{"compound": "rhombohedral Sr₂OsGa", "space_group": "R3m, rhombohedral", "method": "r²SCAN", "remark": "doubtful", "average Fermi velocity [10⁵ m/s]": 3.708}
{"compound": "trigonal BaSn₃O₄", "space_group": "P3̄, trigonal", "method": "r²SCAN", "crystal density [g cm⁻³]": 4.07, "decomposition energy ΔE_d (compound minus competing phases) [meV per atom]": 201, "cohesive energy per atom [eV atom⁻¹]": 4.59}